When La6FeBi2 (P-62m) is calculated with GGA-PBEsol, the cell volume V (Z = 1) is 269.1 Å³.
When Cd2Pb2SeTe3 (R3m) is calculated with HSE06, the cell volume V (hexagonal axes) is 941.7 Å³, the number of formula units Z is 3 and the volume per atom is 39.24 Å³.
We ran GGA-PBE on inverse spinel NFO (Imma) and found that its cell volume V is 289.8 Å³, its number of atoms in the cell is 28 and its volume per atom is 10.35 Å³.
When rocksalt magnesium sulphide (Fm-3m) is calculated with MACE-MPA-0+D3(BJ) (machine-learned potential), the cell volume V is 135.9 Å³ and the number of formula units Z is 4.